{"formula": "Cu2Mn2O7", "sg": "C2/c", "xc": "r2SCAN+U", "electron mass parallel to the b-axis [m₀]": 0.52, "electron effective mass me* along the c direction [m₀]": 2.2}